Calculated properties

strained cells' levels (r2SCAN, without spin-orbit coupling) run on Mg3HgTe4 (P-43m) finished: holes' deformation potential = 1.2 eV